DFT results

Compound; Space group; Case; Theory; Result
Ti3Mn; No. 71; 1.5 GPa; DFT-HSE06; lowest ω_opt(Γ) (< 0 if imaginary) 87.27 cm^-1
In2Ga3BP6; Pmm2; on the lattice of In2Ga3BAs6; DFT-PBEsol; lowest ω_opt(Γ) (< 0 if imaginary) 46.69 cm^-1
ZrAgGa2; No. 123; -; MACE-MPA-0 (machine-learned potential); lowest ω_opt(Γ) (< 0 if imaginary) 91.68 cm^-1
β-InSe; P63/mmc; -1% uniaxial strain along [11-20]; rVV10; lowest ω_opt(Γ) (< 0 if imaginary) 16.01 cm^-1
LaBiRuAlO6; No. 146; -; DFT-r2SCAN; lowest ω_opt(Γ) (< 0 if imaginary) -870.7 cm^-1
In2GaN2As; No. 156; shear strain of +4.5% between the [1-100] and [11-20] directions; MACE-MPA-0 (machine-learned potential); lowest ω_opt(Γ) (< 0 if imaginary) 55.83 cm^-1
SnGe6Si; No. 156; 1 GPa; PET-MAD-S 1.6 (machine-learned potential); lowest ω_opt(Γ) (< 0 if imaginary) 42.15 cm^-1
Mg3CdZn4Se8; No. 156; -; DFT-r2SCAN; "lowest ω_opt(Γ) (< 0 if imaginary) 22.40 cm^-1; directionally averaged lattice thermal conductivity κ_L at 300 K 6.821 W/(m K); in-plane (⊥ c) lattice thermal conductivity at 300 K 8.269 W/(m K); c-axis κ_lat at 300 K 3.924 W/(m K); directionally averaged lattice thermal conductivity at 300 K without isotope scattering 7.151 W/(m K)"
InGaAl4N3P3; Cm; +3% uniaxial strain along [100], other dimensions held; DFT-r2SCAN; lowest ω_opt(Γ) (< 0 if imaginary) 96.63 cm^-1
Al3GaInN5; No. 44; at the lattice parameters of Sc3GaInN5; DFT-r2SCAN; "lowest ω_opt(Γ) (< 0 if imaginary) -267.4 cm^-1; orientationally averaged electronic relative permittivity ε_r,∞ 7.264; orientationally averaged refractive index in the long-wavelength limit 2.695"
Ag3Pd; Pm-3m; -; vdW-DF3-opt1; lowest ω_opt(Γ) (< 0 if imaginary) 121.7 cm^-1
Ni6Ga4MgAl; No. 139; -; DFT-PBEsol; lowest ω_opt(Γ) (< 0 if imaginary) 75.01 cm^-1
Sc3MgIn2; No. 123; -; DFT-HSE06; lowest ω_opt(Γ) (< 0 if imaginary) 79.53 cm^-1
In2Al3As2Sb3; No. 160; under biaxial strain of -1.5% in the (0001) plane; SevenNet-0 (machine-learned potential); lowest ω_opt(Γ) (< 0 if imaginary) 29.92 cm^-1
Zr4IrRh3As4; P-43m; -; DFT-PBEsol; "lowest ω_opt(Γ) (< 0 if imaginary) 120.4 cm^-1; Δn (n_e − n_o) 0.000"
CsNaZnS2; No. 119; -; DFT-HSE06; lowest ω_opt(Γ) (< 0 if imaginary) 45.35 cm^-1
RhNi4; No. 87; -; DFT-PBEsol; lowest ω_opt(Γ) (< 0 if imaginary) 187.2 cm^-1
Ti6In2O; No. 164; -; HISS; lowest ω_opt(Γ) (< 0 if imaginary) 121.5 cm^-1
K2Ag2ThS4; No. 12; -1.6% uniaxial deformation along [100]; SevenNet-0 (machine-learned potential); lowest ω_opt(Γ) (< 0 if imaginary) 51.96 cm^-1
Ag2ZnSn; No. 65; -; DFT-PBEsol; lowest ω_opt(Γ) (< 0 if imaginary) 20.55 cm^-1
Ru2Cu2Zn3Cd; No. 69; -; SevenNet-0 (machine-learned potential); lowest ω_opt(Γ) (< 0 if imaginary) 38.37 cm^-1
K2CaH3F; Immm; -; DFT-PBEsol; "lowest ω_opt(Γ) (< 0 if imaginary) 66.62 cm^-1; orientationally averaged electronic relative permittivity ε_r,∞ 2.768; orientationally averaged refractive index in the long-wavelength limit 1.664"
La6Cu2SiGeSe14; No. 143; -3.6% axial strain along [1-100] at fixed cross-section; DFT-PBEsol; lowest ω_opt(Γ) (< 0 if imaginary) 43.43 cm^-1
ScInN2; No. 160; under biaxial strain of -1.5% in the (0001) plane; DFT-r2SCAN; "lowest ω_opt(Γ) (< 0 if imaginary) 101.9 cm^-1; directionally averaged lattice thermal conductivity κ_L at 300 K 67.67 W/(m K); in-plane (⊥ c) lattice thermal conductivity at 300 K 80.54 W/(m K); c-axis κ_lat at 300 K 41.94 W/(m K); directionally averaged lattice thermal conductivity at 300 K without isotope scattering 68.03 W/(m K)"
LaZrN2; R-3m; -; MACE-MPA-0 (machine-learned potential); lowest ω_opt(Γ) (< 0 if imaginary) 114.9 cm^-1
Ta3V2W; Cmmm; on the lattice of Ta3Nb2W; DFT-r2SCAN; lowest ω_opt(Γ) (< 0 if imaginary) 95.88 cm^-1
TiMo3S5Te3; No. 156; -; HSE06+D3(BJ); lowest ω_opt(Γ) (< 0 if imaginary) 23.41 cm^-1
Ag4Al; No. 71; -; DFT-HSE06; lowest ω_opt(Γ) (< 0 if imaginary) 55.51 cm^-1
Na3Cd2Cl7; No. 139; -; DFT-PBEsol; "lowest ω_opt(Γ) (< 0 if imaginary) -92.85 cm^-1; orientationally averaged electronic relative permittivity ε_r,∞ 3.055; orientationally averaged refractive index in the long-wavelength limit 1.748; Δn (n_e − n_o) -0.022"
HfNb2N; No. 129; under biaxial strain of +2% in the (001) plane; DFT-HSE06; lowest ω_opt(Γ) (< 0 if imaginary) 74.41 cm^-1
Ga3AlP2Sb2; No. 156; +1% uniaxial deformation along [11-20]; DFT-r2SCAN; lowest ω_opt(Γ) (< 0 if imaginary) 43.23 cm^-1
Ta2Co; No. 140; -; EAM (force field); lowest ω_opt(Γ) (< 0 if imaginary) 68.19 cm^-1